Compound	Space group	Case	Functional	Remark	Result
GaInSe2Te2Zn	C2, No. 5	-	PBEsol	-	electron effective mass 0.10 m_e
Sr0.5Ca0.5ZrO3/KNbO3 on KNbO3(001)	-	-	a dielectric-dependent hybrid+SOC	-	hole barrier from the first layer into the second -0.525 eV; computed first layer's gap 5.98 eV; computed second layer's gap 2.89 eV
kukharenkoite Ba2C3CeFO9	-	-	r²SCAN+U	without LO-TO splitting	highest zone-center phonon 1509 cm-1
ILiMgTe	P3m1, No. 156	-	PET-OMAD-S (machine-learned potential)	-	lowest optical phonon at the zone centre (negative if imaginary) 46.99 cm⁻¹
jeremejevite (Al6B5F3O15)	-	evaluated at temperature T = 600 K	r²SCAN	-	frequency below which heat is carried (50%) 100 cm-1; frequency below which heat is carried (90%) 299 cm-1
AsMg2P3Si2	C2, No. 5	substitutional O impurity at the As site (O_As)	r²SCAN with HSE06 band edges	-	zero phonon line (hole capture at charge 0) 0.98 eV; relaxation energy (hole capture at charge 0) 0.44 eV; mean phonon energy (hole capture at charge 0) 35 meV; classical barrier to nonradiative capture (hole capture at charge 0) 0.17 eV; emission peak if radiative (hole capture at charge 0) 0.54 eV; emission width at 300 K (hole capture at charge 0) 0.38 eV
KSb2Se6Th	P21/c, No. 14	-	r²SCAN+rVV10	-	electron effective mass 0.50 m_e
AcBi2Na3Se6	C2/m, No. 12	-	r²SCAN+rVV10 shifted to the HSE06 gap	-	refractive index at 589 nm (perpendicular to the ab plane) 3.03; refractive index at 589 nm (along b) 3.26; refractive index at 589 nm (along a) 3.27
Ba3Fe2GaO9	P-3m1, No. 164	-	r²SCAN+U	-	reflectance (450 nm) 22 %; reflectance (550 nm) 19 %; reflectance (633 nm) 19 %; reflectance (650 nm) 22 %
GeInLa	P3m1, No. 156	-	r²SCAN	-	interband ε2 (0.5 eV) 45; interband ε2 (0.75 eV) 29; interband ε2 (1 eV) 22; interband ε2 (1.25 eV) 21; interband ε2 (1.5 eV) 19; interband ε2 (2 eV) 19
Mn8Nb3W	P3m1, No. 156	-	r²SCAN	-	resistivity times mean free path along worst axis 35.9 ×10⁻¹⁶ Ω m²
Ca2PtRh3Sn4	P-4m2, No. 115	-	r²SCAN	-	shear modulus 22.1 GPa; Young's modulus 62.1 GPa; Poisson ratio 0.40; density 8.22 g/cm³; hydrostatic bulk modulus 102 GPa; universal anisotropy index 0.49
Au4MnZr	P4/mmm, No. 123	-	r²SCAN	-	resistivity times mean free path along worst axis 18.3 ×10⁻¹⁶ Ω m²; spin polarisation of current 47 %
NbPd6Sn	P4/mmm, No. 123	-	r²SCAN	-	resistivity at 300 K 36 μΩ cm
B5CdO10Tl	P21/c, No. 14	-	r²SCAN	-	magnetic moment 0.0 μB/atom
Br4Hf3N4Ti	Pm, No. 6	-	rVV10	-	formation energy -1.7 eV/atom